Simulation summary

Within DFT-r2SCAN, YNi5As2 (space group Immm) is found to have a volumetric mass density of 7.97 g cm⁻³. Li3BO (space group R-3m) was studied in DFT-r2SCAN, where its volumetric mass density equals 1.94 g cm⁻³, its formation energy with respect to competing phases equals 33 meV/atom, its atomisation energy per atom equals 4.00 eV atom⁻¹ and its total DOS at the Fermi energy equals 0.04 per eV per atom. GaZr3N5 (space group Cm) was studied in DFT-r2SCAN, where its volumetric mass density equals 6.26 g cm⁻³, its formation energy with respect to competing phases equals 51 meV/atom, its atomisation energy per atom equals 6.37 eV atom⁻¹ and its total DOS at the Fermi energy equals 0.03 per eV per atom. Within DFT-r2SCAN, La7TbBi7IO32 (space group P1) is found to have a volumetric mass density of 7.62 g cm⁻³ and a formation energy with respect to competing phases of 44 meV/atom. Sr5Ir4As4Br2F4 (space group I4/mmm) was studied in DFT-r2SCAN, where its volumetric mass density equals 7.64 g cm⁻³, its formation energy with respect to competing phases equals 1 meV/atom, its atomisation energy per atom equals 5.02 eV atom⁻¹ and its total DOS at the Fermi energy equals 0.23 per eV per atom. Within r2SCAN+rVV10, CrTeSe4 (space group P2/m) is found to have a volumetric mass density of 5.73 g cm⁻³, a formation energy with respect to competing phases of 13 meV/atom, an atomisation energy per atom of 3.18 eV atom⁻¹ and a total DOS at the Fermi energy of 0.27 per eV per atom. CdOI2 (space group Pc) was studied in r2SCAN+rVV10, where its volumetric mass density equals 5.61 g cm⁻³, its formation energy with respect to competing phases equals 21 meV/atom and its atomisation energy per atom equals 2.44 eV atom⁻¹. Within r2SCAN+rVV10, Ba5Sb2O2 (space group Ima2) is found to have a volumetric mass density of 5.13 g cm⁻³, a formation energy with respect to competing phases of 38 meV/atom and an atomisation energy per atom of 4.49 eV atom⁻¹. Within r2SCAN+rVV10, a-Hf0.71Ti0.14Al0.09Zr0.06Ox (remark: a learned potential made the glass) is found to have a specific mass of 8.08 g cm⁻³. Within r2SCAN+U, thallium(I) metavanadate (TlVO3) (space group Pbcm) is found to have a volumetric mass density of 6.04 g cm⁻³. When it is measured, the density is 6.09 g/cm³ (290 K). Within r2SCAN+rVV10, amorphous Sb28Ge21Si6Te45 (remark: a learned potential made the glass) is found to have a gravimetric density of 5.534 g cm⁻³, a Young modulus of 25.373 GPa, an average number of nearest neighbors per atom of 2.893, an average distance between bonded atoms of 2.740 Å and a formation energy per atom of 0.055 eV atom⁻¹. Within r2SCAN+rVV10, a-Sb–Se–S (37 at.% Sb, 28 at.% Se and 35 at.% S) is found to have a gravimetric density of 4.589 g cm⁻³, an average distance between bonded atoms of 2.555 Å and a formation energy per atom of -0.169 eV atom⁻¹.